DFT results

Q: What does SOGGA11 give for InN [F-43m]?
A: The unit-cell volume is 126.0 Å³ and the number of formula units Z is 4.

Task: estimate the EDIP (force field) result for 4H-SiC [#186].
Answer: unit-cell volume (8 atoms) 83.02 Å³ and volume per atom 10.38 Å³

Q: What does r2SCAN+D3(BJ) give for Cu₂Ga₄As₂Se₃S [#5]?
A: The volume of the conventional unit cell (24 atoms) is 509.7 Å³.

Q: What does rigid-ion Morse (force field) give for Ba₂ZrSnO₆ [#225]?
A: The cell volume V (Z = 4) is 575.8 Å³ and the volume per atom is 14.40 Å³.

Task: estimate the r2SCAN+rVV10 result for CaTe₃ [#164].
Answer: volume of the unit cell (Z = 3) 385.2 Å³

Q: What does rigid-ion Morse (force field) give for CaZnO2 [Pnma]?
A: The volume of the unit cell is 185.7 Å³ and the number of atoms in the cell is 16.

Task: estimate the PET-MAD-S 1.6 (machine-learned potential) result for Sc₂S₃ [#70].
Answer: cell volume V 1711 Å³ and number of atoms in the cell 80

Q: What does r²SCAN give for TaW₅N₆ [#6]?
A: The cell volume is 124.1 Å³ and the number of formula units Z is 1.

Task: estimate the r²SCAN result for TiCo2Bi [Fm-3m].
Answer: volume of the unit cell (Z = 4) 231.0 Å³

Task: estimate the r²SCAN result for BaAuInO₄ [#52].
Answer: conventional cell volume 447.2 Å³ and number of atoms in the cell 28

Task: estimate the HSE result for TiNiGa [P-62m].
Answer: cell volume 122.6 Å³, number of formula units Z 3 and volume per atom 13.62 Å³

Task: estimate the GGA-PBEsol result for InScAl₂O₆ [#14].
Answer: volume of the conventional unit cell (20 atoms) 216.0 Å³ and volume per atom 10.80 Å³